* Sn₃Ge₃Si in #8: SG4 mean density of states in a window of roughly ±0.4 eV centred on E_F 0.084 states/eV per atom
* Ba₂FeCmO₆ in #225: HSE06 magnitude of the largest Cm magnetic moment within an atomic sphere 5.78 μB, max. abs. magnetic moment per Fe atom (within atomic spheres) 3.66 μB